Computed values

PBE+U gives Gd₃OSF₅ (space group Pm) (remark: other calculations of this phase find no net moment) a magnetic moment of 21.0 μB/formula unit. r2SCAN+rVV10 gives CoGaTaS₅ (space group P3m1) (remark: the magnetic order is undecided) a total magnetic moment of 0.43 μB/formula unit. HSE06 hybrid DFT gives Tl₂Ti₄(NO₄)(PO₄)₅ (space group C2) a magnetic moment per formula unit of 0.00 μB. r2SCAN+rVV10 predicts that Ta4Nb4Ru (space group I4/mmm) has a net moment per formula unit of 0.00 μB.